AgCs$_2$F$_5$ (space group No. 123) was studied in DFT-r2SCAN, where its computed minimum direct band gap equals 0.38 eV.